DFT results

When Ba2TaSbO6 in R3 is calculated with r²SCAN, the total spin moment is 0.00 μB per formula unit.